First-principles data

DFT-r2SCAN run on Au7Cd intermetallic in P-6m2, no. 187 finished: unit cell volume (8 atoms) = 142.2 Å³
r2SCANh run on ordered Ag2CuPTe0.125S3.875 in P1, no. 1 finished: unit cell volume (64 atoms) = 1291 Å³
DFT-r2SCAN run on Co4TlAs12 in Im-3 finished: unit cell volume = 576.0 Å³, number of atoms in the cell = 34
TM run on tantalum tungsten boride (TaWB) in Cmcm, no. 63 finished: unit cell volume (12 atoms) = 153.0 Å³
DFT-PBE run on ordered Hg0.5Zn0.5Se0.25Te0.75 in Pm, no. 6 finished: unit cell volume (16 atoms) = 501.2 Å³, volume per atom = 31.33 Å³
HSEsol run on CdAu2SiSe4 in I-42m, no. 121 finished: unit cell volume = 391.5 Å³, number of atoms in the cell = 16, volume per atom = 24.47 Å³
DFT-r2SCAN run on sodium lithium antimonide (NaLi2Sb) in F-43m, no. 216 finished: unit cell volume (16 atoms) = 337.6 Å³
BEEF-vdW run on MgZr3 intermetallic in I4/mmm, no. 139 finished: unit cell volume (Z = 2) = 180.5 Å³, volume per atom = 22.56 Å³
DFT-PBEsol run on strontium calcium indium oxide (SrCa2In4O9) in R32, no. 155 finished: unit cell volume (hexagonal axes) = 673.4 Å³, number of atoms in the cell = 48
rev-vdW-DF2 run on molybdenum tin selenide (MoSn2Se6) in C2/m, no. 12 finished: unit cell volume = 436.9 Å³, number of formula units Z = 2, volume per atom = 24.27 Å³
DFT-PBE run on barium zinc selenide (Ba2Zn3Se) in R-3m, no. 166 finished: unit cell volume (hexagonal axes, Z = 3) = 570.1 Å³
DFT-PBEsol run on InSn2Sb in R3m finished: unit cell volume (hexagonal axes, Z = 3) = 337.2 Å³
r2SCAN+rVV10 run on barium tin sulfide (Ba4SnS5) in R-3m, no. 166 finished: unit cell volume (hexagonal axes, 30 atoms) = 929.7 Å³
DFT-r2SCAN run on Cd8S2Te3Se3 in P1, no. 1 finished: unit cell volume = 482.6 Å³, number of formula units Z = 1
DFT-r2SCAN run on Nb5Cr intermetallic in Cmmm, no. 65 finished: unit cell volume (12 atoms) = 203.5 Å³
DFT-PBEsol run on ScAl in Fd-3m finished: unit cell volume = 303.4 Å³, number of formula units Z = 8
DFT-r2SCAN run on niobium manganese iron boride (Nb2Mn2FeB2) in Pmmn, no. 59 finished: unit cell volume = 172.5 Å³, number of atoms in the cell = 14
DFT (LDA) run on RbO3Br in R3m, no. 160 finished: unit cell volume (hexagonal axes, 15 atoms) = 239.5 Å³, volume per atom = 15.97 Å³
BEEF-vdW run on hafnium titanium carbide (HfTiC) in Pmn2_1, no. 31 finished: unit cell volume = 89.10 Å³, number of formula units Z = 2
DFT-PBE run on LiHF2 in I-42d, no. 122 finished: unit cell volume = 357.8 Å³, number of formula units Z = 8
HSE06+D3(BJ) run on C12H10Cl2ZnN2O4 in P-1 finished: unit cell volume = 324.2 Å³, number of formula units Z = 1, volume per atom = 10.46 Å³
DFT-PBE run on La3Ru intermetallic in Pnma, no. 62 finished: unit cell volume = 495.4 Å³, number of formula units Z = 4
DFT-r2SCAN run on ordered Ba0.5Sr1.5NiBiO6 in P-4m2, no. 115 finished: unit cell volume (20 atoms) = 260.3 Å³
DFT-PBE run on lead antimonide (Pb5Sb) in R32, no. 155 finished: unit cell volume (hexagonal axes, 18 atoms) = 558.6 Å³
DFT-PBEsol run on ZnAg2Ba2O2Te2 in I4/mmm, no. 139 finished: unit cell volume (Z = 2) = 382.9 Å³
DFT-r2SCAN run on Zr2KON2 in P3m1, no. 156 finished: unit cell volume = 83.10 Å³, number of formula units Z = 1, volume per atom = 13.85 Å³
MS1 run on ZnPb3STeSe2 in Amm2, no. 38 finished: unit cell volume = 481.2 Å³, number of formula units Z = 2
DFT-PBEsol run on AuNiSn2 in P3m1 finished: unit cell volume (12 atoms) = 234.4 Å³
DFT-r2SCAN run on B2O3 in C2, no. 5 finished: unit cell volume (Z = 24) = 8203 Å³
DFT (LDA) run on K2TaNbO6 in P4/mmm finished: unit cell volume = 123.5 Å³, number of atoms in the cell = 10
DFT-r2SCAN run on samarium copper silicide (SmCu2Si2) in I4/mmm, no. 139 finished: unit cell volume (Z = 2) = 160.2 Å³
DFT-PBEsol run on CuCNTe in P6_3mc, no. 186 finished: unit cell volume (Z = 2) = 183.6 Å³